MgZn5Se6 (space group #156) by GGA-PBEsol → C13 37.11 GPa, C33 115.2 GPa, C44 19.32 GPa, Hill-averaged Poisson ratio 0.324, aggregate compressional wave velocity VP 4.340 km/s, transverse elastic wave velocity in the polycrystal 2.215 km/s
LiMnBi (space group #129) by GGA-PBEsol (remark: not the ground state) → C13 25.27 GPa, C33 49.41 GPa, C44 13.47 GPa, largest atomic spin magnetic moment 3.866 μB, orbital magnetic moment μL of the most magnetic species 0.092 μB, Hill-averaged Poisson ratio 0.357
KRhO2 (space group P-3m1) by GGA-PBEsol → C13 53.83 GPa, C33 238.8 GPa, C44 34.90 GPa, Hill-averaged Poisson ratio 0.298, aggregate compressional wave velocity VP 5.898 km/s, transverse elastic wave velocity in the polycrystal 3.166 km/s
TlZnRhI6 (space group #149) by GGA-PBEsol → C13 12.92 GPa, C33 17.93 GPa, C44 8.97 GPa, Hill-averaged Poisson ratio 0.311, aggregate compressional wave velocity VP 2.256 km/s, transverse elastic wave velocity in the polycrystal 1.183 km/s
MgLaPdAg (space group #160) by GGA-PBEsol → C13 48.56 GPa, C33 82.13 GPa, C44 29.27 GPa, Hill-averaged Poisson ratio 0.319, aggregate compressional wave velocity VP 3.834 km/s, transverse elastic wave velocity in the polycrystal 1.977 km/s
Ca3Zn3BiAs2H3 (space group #146) by GGA-PBEsol → C13 25.92 GPa, C33 67.34 GPa, C44 35.26 GPa, Hill-averaged Poisson ratio 0.237, aggregate compressional wave velocity VP 4.317 km/s, transverse elastic wave velocity in the polycrystal 2.536 km/s
Au2Sn (space group #139) by GGA-PBEsol → C13 98.78 GPa, C33 202.4 GPa, C44 27.27 GPa, Hill-averaged Poisson ratio 0.399
PdAuIn2 (space group #164) by GGA-PBEsol → C13 78.35 GPa, C33 194.3 GPa, C44 38.18 GPa, Hill-averaged Poisson ratio 0.426
Na2CdSiSe4 (space group I-4) by GGA-PBEsol → C13 26.31 GPa, C33 22.68 GPa, C44 13.60 GPa, Hill-averaged Poisson ratio 0.388, aggregate compressional wave velocity VP 3.003 km/s, transverse elastic wave velocity in the polycrystal 1.286 km/s
LaPdAs2 (space group #166) by r²SCAN (remark: doubtful: it relaxed to a cell whose proportions differ from the given one's by over 8%) → C13 74.16 GPa, C33 99.29 GPa, C44 1.47 GPa, directionally averaged bare plasma frequency 4.787 eV, in-plane Drude plasma frequency 5.105 eV, Drude plasma energy ħω_p along the c axis 4.079 eV
TiNiGa (space group #107) by HSE06 → C13 132.3 GPa, C33 208.6 GPa, C44 78.71 GPa, Hill-averaged Poisson ratio 0.316, aggregate compressional wave velocity VP 5.811 km/s, transverse elastic wave velocity in the polycrystal 3.016 km/s
yttrium orthoniobate (space group #141) by GGA-PBEsol → C13 85.13 GPa, C33 269.1 GPa, C44 30.61 GPa, Hill-averaged Poisson ratio 0.358, aggregate compressional wave velocity VP 6.370 km/s, transverse elastic wave velocity in the polycrystal 2.999 km/s